crystal & space group & functional & result \\
\hline
Cd$_5$S$_3$Te$_2$ & I$\bar{4}$m2 & MACE-MPA-0 (machine-learned potential) & cell volume V 602.8 Å³; number of formula units Z 2; volume per atom 30.14 Å³ \\
Cs2NaCrCl6 & Fm-3m & r2SCAN+rVV10 & volume of the conventional unit cell 1063 Å³; number of formula units Z 4; volume per atom 26.57 Å³ \\
NiRu & R$\bar{3}$m & DFT (PBEsol) & volume of the conventional unit cell (hexagonal axes) 72.20 Å³; number of atoms in the cell 6 \\
CdSc2SiO6 & R3 & MACE-MPA-0 (machine-learned potential) & cell volume V (hexagonal axes, Z = 6) 663.1 Å³ \\
corundum-type Ti$_2$O$_3$ & - & DFT (PBEsol) & volume of the unit cell (hexagonal axes, 30 atoms) 307.0 Å³ \\
spinel WNa$_2$O$_4$ & - & r2SCAN meta-GGA & cell volume 751.0 Å³; number of atoms in the cell 56 \\
CuSrPH & P4/nmm & r2SCAN+rVV10 & cell volume 132.0 Å³; number of atoms in the cell 8 \\
Cd3HgS4 & P3m1 & PET-OMAD-S (machine-learned potential) & cell volume (16 atoms) 398.3 Å³; volume per atom 24.89 Å³ \\
Pd$_2$GeSi & P2$_1$ & PET-MAD-S 1.6 (machine-learned potential) & volume of the unit cell 122.1 Å³; number of formula units Z 2 \\
Nb2Ti2CN2 & Imm2 & DFT (PBEsol) & unit cell volume 159.5 Å³; number of formula units Z 2 \\
GaSe & Fm$\bar{3}$m & PBE+D3(BJ) & unit cell volume 162.2 Å³; number of atoms in the cell 8 \\
zinc-blende HgSe & - & DFT (PBEsol) & unit-cell volume 232.2 Å³; number of atoms in the cell 8; volume per atom 29.02 Å³ \\
LiYS2 & I41/amd & MACE-MPA-0+D3(BJ) (machine-learned potential) & unit-cell volume 313.4 Å³; number of atoms in the cell 16 \\
Mg12LuMn4Al12 & I-42m & DFT (PBE) & volume of the unit cell 1082 Å³; number of atoms in the cell 58 \\
Li2SrTa2O7 & I4/mmm & SevenNet-l3i5 (machine-learned potential) & unit cell volume (24 atoms) 294.4 Å³ \\
zinc-blende Si$_{0.5}$Ge$_{0.5}$ & - & GFN1-xTB (tight binding) & cell volume 185.1 Å³; number of atoms in the cell 8 \\